First-principles data

Formula; Space group; Method; Result
rhombohedral RuNi4; #166; r2SCAN meta-GGA; "cell volume V (hexagonal axes, 15 atoms) 170.2 Å³; volume per atom 11.34 Å³"
NaAcPb2Se3S; Immm; DFT (PBEsol); "cell volume V 448.3 Å³; number of atoms in the cell 16; volume per atom 28.02 Å³"